Computed values

Ti5V7 (P-3m1) | DFT-r2SCAN | Ti 3d orbital occupancy per atom: 2.9 | occupied Ti 3d band center relative to the Fermi level: -0.97 eV | V 3d orbital occupancy per atom: 4.0 | occupied V 3d band center relative to the Fermi level: -1.30 eV
Ag3AlCa2Ge4 (P-4m2) | DFT-r2SCAN | Ge 4p orbital occupancy per atom: 3.3 | occupied Ge 4p band center relative to the Fermi level: -3.02 eV
Co3Ge4NiY2 (P-4m2) | DFT-r2SCAN | Y 4d orbital occupancy per atom: 2.1 | occupied Y 4d band center relative to the Fermi level: -2.80 eV | Co 3d orbital occupancy per atom: 8.0 | occupied Co 3d band center relative to the Fermi level: -1.65 eV | Ni 3d orbital occupancy per atom: 8.9 | occupied Ni 3d band center relative to the Fermi level: -2.05 eV
GdH3NiO7S (Pnma) | r2SCAN+U | Gd 5d orbital occupancy per atom: 1.1 | mean energy of the filled gadolinium 5d states measured from the valence band edge: -3.96 eV | Gd 4f orbital occupancy per atom: 7.1 | mean energy of the filled gadolinium 4f states measured from the valence band edge: -3.12 eV | Ni 3d orbital occupancy per atom: 8.2 | mean energy of the filled nickel 3d states measured from the valence band edge: -2.25 eV
C3H7CdCl2NO2 (Pna21) | r2SCAN+rVV10 | C 2p orbital occupancy per atom: 2.6 | mean energy of the filled carbon 2p states measured from the valence band edge: -4.83 eV | O 2p orbital occupancy per atom: 4.8 | mean energy of the filled oxygen 2p states measured from the valence band edge: -2.90 eV | Cl 3p orbital occupancy per atom: 5.7 | mean energy of the filled chlorine 3p states measured from the valence band edge: -1.14 eV
CuMnNiO4 (Imma) | r2SCAN+U | Cu 3d orbital occupancy per atom: 9.2 | mean energy of the filled copper 3d states measured from the valence band edge: -3.55 eV | Ni 3d orbital occupancy per atom: 8.2 | mean energy of the filled nickel 3d states measured from the valence band edge: -2.70 eV | Mn 3d orbital occupancy per atom: 4.8 | mean energy of the filled manganese 3d states measured from the valence band edge: -4.54 eV
As8AuNi3 (R-3) | DFT-r2SCAN | As 4p orbital occupancy per atom: 3.4 | occupied As 4p band center relative to the Fermi level: -3.84 eV
Ag3Br6Cl2Pd (C2/m) | r2SCAN+rVV10 | Cl 3p orbital occupancy per atom: 5.5 | occupied Cl 3p band center relative to the Fermi level: -2.42 eV
ErGe2Rh2 (I4/mmm) | DFT-r2SCAN | Er 5d orbital occupancy per atom: 2.0 | occupied Er 5d band center relative to the Fermi level: -3.01 eV | Rh 4d orbital occupancy per atom: 8.4 | occupied Rh 4d band center relative to the Fermi level: -3.20 eV | Ge 4s orbital occupancy per atom: 1.3 | occupied Ge 4s band center relative to the Fermi level: -9.81 eV
InOSrY2 (P4/mmm) | DFT-r2SCAN | Y 4d orbital occupancy per atom: 2.0 | occupied Y 4d band center relative to the Fermi level: -2.20 eV | In 5s orbital occupancy per atom: 1.3 | occupied In 5s band center relative to the Fermi level: -5.83 eV | In 5p orbital occupancy per atom: 2.9 | occupied In 5p band center relative to the Fermi level: -1.76 eV
AgO6Se2Sr (C2/c) | DFT-r2SCAN | Ag 4d orbital occupancy per atom: 9.4 | mean energy of the filled silver 4d states measured from the valence band edge: -3.40 eV | Se 4p orbital occupancy per atom: 2.1 | mean energy of the filled selenium 4p states measured from the valence band edge: -5.22 eV | O 2p orbital occupancy per atom: 4.9 | mean energy of the filled oxygen 2p states measured from the valence band edge: -3.05 eV
Rh3Se4 (C2/m) | DFT-r2SCAN | Rh 4d orbital occupancy per atom: 8.1 | occupied Rh 4d band center relative to the Fermi level: -2.75 eV | Se 4p orbital occupancy per atom: 4.3 | occupied Se 4p band center relative to the Fermi level: -4.28 eV
Ni12Sn3Te (P4/mmm) | DFT-r2SCAN | Ni 3d orbital occupancy per atom: 8.9 | occupied Ni 3d band center relative to the Fermi level: -1.90 eV | Sn 5s orbital occupancy per atom: 1.5 | occupied Sn 5s band center relative to the Fermi level: -8.70 eV | Sn 5p orbital occupancy per atom: 2.9 | occupied Sn 5p band center relative to the Fermi level: -4.67 eV
Sc2Ir5B4 (Fmmm) | DFT-r2SCAN | Sc 3d orbital occupancy per atom: 1.7 | occupied Sc 3d band center relative to the Fermi level: -2.71 eV | Ir 5d orbital occupancy per atom: 7.8 | occupied Ir 5d band center relative to the Fermi level: -4.24 eV | B 2p orbital occupancy per atom: 2.6 | occupied B 2p band center relative to the Fermi level: -5.19 eV
ordered Cs0.5Rb1.5MgPb (Pm) | DFT-r2SCAN | Cs 5p orbital occupancy per atom: 6.0 | mean energy of the filled cesium 5p states measured from the valence band edge: -10.00 eV | Rb 4p orbital occupancy per atom: 6.0 | mean energy of the filled rubidium 4p states measured from the valence band edge: -12.66 eV | Pb 6s orbital occupancy per atom: 1.8 | mean energy of the filled lead 6s states measured from the valence band edge: -7.83 eV
K2TbTe4Y (P2/m) | r2SCAN+rVV10 | Te 5p orbital occupancy per atom: 4.8 | mean energy of the filled tellurium 5p states measured from the valence band edge: -1.72 eV